- Sc2In2Ta2N3 (space group P-3m1): DFT-r2SCAN magnetic moment 0.00 μB/atom
- LaYF6 (lanthanum yttrium fluoride) (space group P4_2/m): DFT-r2SCAN energy above hull 92 meV/atom, cohesive energy 6.07 eV/atom, density 4.87 g/cm³
- AcAgOTe (space group P4/nmm): vdW-DF-cx lowest optical phonon at the zone centre (negative if imaginary) 51.41 cm⁻¹
- TiCu3 intermetallic (space group Pm-3m): SevenNet-0 (machine-learned potential) bulk modulus 86 GPa